First-principles data

monoclinic BeNa$_{2}$SiO$_{4}$ in P2$_{1}$/c | DFT-r2SCAN | B/G 1.68 | v$_{l}$ 7.70 km/s | shear wave velocity 4.44 km/s | average elastic wave velocity v$_{m}$ 4.93 km/s | θ$_{Debye}$ 665 K | κ$_{L}$,min 1.9 W m⁻¹ K⁻¹
monoclinic Hf$_{2}$O$_{9}$As$_{2}$ in C2/m | DFT-r2SCAN | B/G 1.80 | v$_{l}$ 4.90 km/s | shear wave velocity 2.76 km/s | average elastic wave velocity v$_{m}$ 3.07 km/s | θ$_{Debye}$ 380 K | κ$_{L}$,min 1.0 W m⁻¹ K⁻¹
NiCo2O6 in C2/m | r²SCAN+U+rVV10 | B/G 1.74 | v$_{l}$ 5.35 km/s | shear wave velocity 3.05 km/s | average elastic wave velocity v$_{m}$ 3.39 km/s | θ$_{Debye}$ 471 K | κ$_{L}$,min 1.4 W m⁻¹ K⁻¹
orthorhombic WVO$_{4}$ in Cmmm | r²SCAN+U | B/G 2.61 | v$_{l}$ 6.93 km/s | shear wave velocity 3.49 km/s | average elastic wave velocity v$_{m}$ 3.91 km/s | θ$_{Debye}$ 525 K | κ$_{L}$,min 1.6 W m⁻¹ K⁻¹
V11Rh in Immm | DFT-r2SCAN (remark: metallic, and in good metals electrons carry most of the heat) | B/G 3.76 | v$_{l}$ 6.34 km/s | shear wave velocity 2.81 km/s | average elastic wave velocity v$_{m}$ 3.17 km/s | θ$_{Debye}$ 399 K | κ$_{L}$,min 1.2 W m⁻¹ K⁻¹
Na2S2O8 in P-1 | DFT-r2SCAN | B/G 1.93 | v$_{l}$ 4.81 km/s | shear wave velocity 2.66 km/s | average elastic wave velocity v$_{m}$ 2.97 km/s | θ$_{Debye}$ 378 K | κ$_{L}$,min 1.0 W m⁻¹ K⁻¹
monoclinic Mn$_{2}$P$_{2}$O$_{7}$ (manganese pyrophosphate) in P2$_{1}$/c | r²SCAN+U | B/G 2.16 | v$_{l}$ 7.09 km/s | shear wave velocity 3.79 km/s | average elastic wave velocity v$_{m}$ 4.23 km/s | θ$_{Debye}$ 559 K | κ$_{L}$,min 1.6 W m⁻¹ K⁻¹
monoclinic CaBa$_{2}$Sb$_{2}$ in P2$_{1}$/c | r²SCAN+rVV10 | B/G 2.42 | v$_{l}$ 3.14 km/s | shear wave velocity 1.62 km/s | average elastic wave velocity v$_{m}$ 1.82 km/s | θ$_{Debye}$ 156 K | κ$_{L}$,min 0.30 W m⁻¹ K⁻¹
cubic Pd$_{6}$AgYO$_{8}$ in Pm$\bar{3}$ | DFT-r2SCAN | B/G 3.83 | v$_{l}$ 5.52 km/s | shear wave velocity 2.43 km/s | average elastic wave velocity v$_{m}$ 2.74 km/s | θ$_{Debye}$ 356 K | κ$_{L}$,min 1.1 W m⁻¹ K⁻¹
Ba2SrO3 in P-3m1 | DFT-r2SCAN | B/G 1.89 | v$_{l}$ 4.90 km/s | shear wave velocity 2.73 km/s | average elastic wave velocity v$_{m}$ 3.04 km/s | θ$_{Debye}$ 334 K | κ$_{L}$,min 0.79 W m⁻¹ K⁻¹
La2UN4 in Pbam | DFT-r2SCAN | B/G 2.41 | v$_{l}$ 5.33 km/s | shear wave velocity 2.75 km/s | average elastic wave velocity v$_{m}$ 3.08 km/s | θ$_{Debye}$ 363 K | κ$_{L}$,min 0.94 W m⁻¹ K⁻¹
hexagonal ZnNa$_{6}$S$_{4}$ in P6$_{3}$mc | DFT-r2SCAN | B/G 2.13 | v$_{l}$ 4.88 km/s | shear wave velocity 2.63 km/s | average elastic wave velocity v$_{m}$ 2.93 km/s | θ$_{Debye}$ 315 K | κ$_{L}$,min 0.73 W m⁻¹ K⁻¹
tetragonal ZnFe$_{3}$Mn$_{2}$ in P4/mmm | DFT-r2SCAN (remark: metallic, and in good metals electrons carry most of the heat) | B/G 2.06 | v$_{l}$ 5.19 km/s | shear wave velocity 2.82 km/s | average elastic wave velocity v$_{m}$ 3.14 km/s | θ$_{Debye}$ 400 K | κ$_{L}$,min 1.1 W m⁻¹ K⁻¹
tetragonal Ga$_{4}$NiTi$_{5}$ in P4/mmm | DFT-r2SCAN (remark: metallic, and in good metals electrons carry most of the heat) | B/G 1.80 | v$_{l}$ 5.98 km/s | shear wave velocity 3.38 km/s | average elastic wave velocity v$_{m}$ 3.76 km/s | θ$_{Debye}$ 453 K | κ$_{L}$,min 1.2 W m⁻¹ K⁻¹
tetragonal Pt$_{9}$TaSc$_{2}$ in P4/mmm | DFT-r2SCAN (remark: metallic, and in good metals electrons carry most of the heat) | B/G 2.19 | v$_{l}$ 4.62 km/s | shear wave velocity 2.46 km/s | average elastic wave velocity v$_{m}$ 2.75 km/s | θ$_{Debye}$ 327 K | κ$_{L}$,min 0.85 W m⁻¹ K⁻¹
trigonal YKGeCl$_{6}$ in P$\bar{3}$1c | r²SCAN+rVV10 | B/G 2.85 | v$_{l}$ 3.29 km/s | shear wave velocity 1.61 km/s | average elastic wave velocity v$_{m}$ 1.81 km/s | θ$_{Debye}$ 174 K | κ$_{L}$,min 0.38 W m⁻¹ K⁻¹
monoclinic Sr₄CaYCu₄Co₂O₁₄ in #12 | r²SCAN+U (remark: metallic, and in good metals electrons carry most of the heat) | B/G 2.02 | v$_{l}$ 6.17 km/s | shear wave velocity 3.37 km/s | average elastic wave velocity v$_{m}$ 3.76 km/s | θ$_{Debye}$ 479 K | κ$_{L}$,min 1.3 W m⁻¹ K⁻¹
tetragonal MnBa$_{2}$SbO$_{6}$ in I4/mmm | r²SCAN+U | B/G 1.54 | v$_{l}$ 6.10 km/s | shear wave velocity 3.60 km/s | average elastic wave velocity v$_{m}$ 3.99 km/s | θ$_{Debye}$ 499 K | κ$_{L}$,min 1.3 W m⁻¹ K⁻¹
orthorhombic GaCa$_{2}$SbSe$_{5}$ in Cmc2$_{1}$ | r²SCAN+rVV10 | B/G 1.99 | v$_{l}$ 4.08 km/s | shear wave velocity 2.24 km/s | average elastic wave velocity v$_{m}$ 2.50 km/s | θ$_{Debye}$ 255 K | κ$_{L}$,min 0.56 W m⁻¹ K⁻¹
tetragonal Cu$_{3}$Fe in P4/mmm | DFT-r2SCAN (remark: metallic, and in good metals electrons carry most of the heat) | B/G 2.53 | v$_{l}$ 5.29 km/s | shear wave velocity 2.69 km/s | average elastic wave velocity v$_{m}$ 3.02 km/s | θ$_{Debye}$ 396 K | κ$_{L}$,min 1.2 W m⁻¹ K⁻¹
Ag4Sn2Te5 in R-3m | r²SCAN+rVV10 (remark: metallic, and in good metals electrons carry most of the heat) | B/G 5.72 | v$_{l}$ 3.00 km/s | shear wave velocity 1.13 km/s | average elastic wave velocity v$_{m}$ 1.28 km/s | θ$_{Debye}$ 124 K | κ$_{L}$,min 0.31 W m⁻¹ K⁻¹
Ca2Mn12P7 in P-6 | DFT-r2SCAN (remark: metallic, and in good metals electrons carry most of the heat) | B/G 1.25 | v$_{l}$ 5.72 km/s | shear wave velocity 3.56 km/s | average elastic wave velocity v$_{m}$ 3.92 km/s | θ$_{Debye}$ 479 K | κ$_{L}$,min 1.2 W m⁻¹ K⁻¹
NiAl in C2/m | DFT-r2SCAN (remark: metallic, and in good metals electrons carry most of the heat) | B/G 2.07 | v$_{l}$ 6.83 km/s | shear wave velocity 3.70 km/s | average elastic wave velocity v$_{m}$ 4.13 km/s | θ$_{Debye}$ 538 K | κ$_{L}$,min 1.5 W m⁻¹ K⁻¹
Sr2PbGe2 in Cmmm | DFT-r2SCAN (remark: metallic, and in good metals electrons carry most of the heat) | B/G 1.68 | v$_{l}$ 3.51 km/s | shear wave velocity 2.02 km/s | average elastic wave velocity v$_{m}$ 2.25 km/s | θ$_{Debye}$ 218 K | κ$_{L}$,min 0.44 W m⁻¹ K⁻¹